DFT results

[SevenNet-l3i5 (machine-learned potential)] trigonal Mn₂Fe₅Co (space group P3m1): unit cell volume (Z = 1) = 87.32 Å³
[r2SCAN] orthorhombic ordered Hf₀.₂₅Zr₀.₇₅Si₂ (space group Pmm2): unit cell volume = 199.3 Å³, number of atoms in the cell = 12
[HSEsol] orthorhombic Ti₂MoGe₂Si₄ (space group C222): unit cell volume (18 atoms) = 249.9 Å³
[MACE-MPA-0+D3(BJ) (machine-learned potential)] tetragonal AlPO₄ (space group I4̄): unit cell volume = 184.5 Å³, number of formula units Z = 2, volume per atom = 15.37 Å³
[PBEsol] trigonal Ga₂AlNP₂ (space group P3m1): unit cell volume = 103.3 Å³, number of formula units Z = 1, volume per atom = 17.21 Å³
[MACE-MPA-0 (machine-learned potential)] orthorhombic ordered Mo₀.₇₅W₀.₂₅Si₂ (space group Immm): unit cell volume = 325.4 Å³, number of atoms in the cell = 24
[r2SCAN+rVV10] orthorhombic Ba₃PbTe₄ (space group Cmcm): unit cell volume = 1312 Å³, number of atoms in the cell = 32
[MACE-MPA-0 (machine-learned potential)] tetragonal Mg₅PdIn (space group P4/mmm): unit cell volume = 152.2 Å³, number of formula units Z = 1, volume per atom = 21.75 Å³
[LAK] trigonal Sn₂CGe (space group P3m1): unit cell volume (8 atoms) = 185.1 Å³
[LDA] hexagonal KCdSn (space group P6₃/mmc): unit cell volume (Z = 2) = 159.5 Å³
[optB86b-vdW] rhombohedral Cr₂(SO₄)₃ (space group R3̄): unit cell volume (hexagonal axes) = 1259 Å³, number of formula units Z = 6
[MACE-MPA-0 (machine-learned potential)] trigonal ordered InP₀.₅As₀.₅ (space group P3m1): unit cell volume = 112.3 Å³, number of atoms in the cell = 4, volume per atom = 28.08 Å³
[PBEsol] trigonal HfZr₂C₃ (space group P3̄m1): unit cell volume = 75.33 Å³, number of formula units Z = 1
[r2SCAN+rVV10] orthorhombic TiRu₂P₃ (space group Pnma): unit cell volume = 341.5 Å³, number of formula units Z = 4, volume per atom = 14.23 Å³
[r2SCAN] trigonal Zr₂NbBeB₅ (space group P3m1): unit cell volume (9 atoms) = 92.07 Å³
[PBE] rhombohedral Cs₃PtI (space group R3̄): unit cell volume (hexagonal axes, 30 atoms) = 1812 Å³, volume per atom = 60.40 Å³
[r2SCAN] ThAl2 (space group P6/mmm): unit cell volume (Z = 1) = 70.26 Å³, volume per atom = 23.42 Å³
[rVV10] monoclinic MnGeI₄ (space group C2/m): unit cell volume (Z = 2) = 421.8 Å³
[r2SCAN] tetragonal HfAgIn₂ (space group P4/mmm): unit cell volume = 82.36 Å³, number of atoms in the cell = 4
[LDA] orthorhombic ZrSn₂ (space group Fddd): unit cell volume = 518.6 Å³, number of atoms in the cell = 24, volume per atom = 21.61 Å³
[PBEsol] Zr4V8W4C7N (space group Fmm2): unit cell volume (Z = 4) = 1156 Å³
[r2SCAN] B3 ZnO: unit cell volume = 94.44 Å³, number of atoms in the cell = 8, volume per atom = 11.81 Å³
[r2SCAN+rVV10] monoclinic C₅H₈N₁₀ (space group P2₁): unit cell volume (Z = 2) = 451.3 Å³
[LDA] cubic SrCl₂: unit cell volume (Z = 4) = 314.3 Å³, volume per atom = 26.19 Å³
[r2SCAN+rVV10] tetragonal ZnPdTeO₆ (space group P4₂nm): unit cell volume (18 atoms) = 194.4 Å³
[r2SCAN] K3OI (space group Pm-3m): unit cell volume = 148.6 Å³, number of atoms in the cell = 5
[r2SCAN] Ti12Al2SnPb (space group P3m1): unit cell volume (16 atoms) = 278.0 Å³
[r2SCAN] Nd2CuO4-type La₂PdO₄: unit cell volume = 208.0 Å³, number of atoms in the cell = 14
[r2SCAN] orthorhombic CuInSn (space group Amm2): unit cell volume (6 atoms) = 123.9 Å³
[r2SCAN] monoclinic NaLiAs₂ (space group P2₁/c): unit cell volume = 351.4 Å³, number of formula units Z = 4, volume per atom = 21.96 Å³
[r2SCAN+U] monoclinic Na₂CuV₂O₈ (space group P2₁): unit cell volume = 342.9 Å³, number of formula units Z = 2, volume per atom = 13.19 Å³
[PBEsol] rhombohedral In₆Al₂Sb₃As₅ (space group R3m): unit cell volume (hexagonal axes) = 1402 Å³, number of formula units Z = 3, volume per atom = 29.21 Å³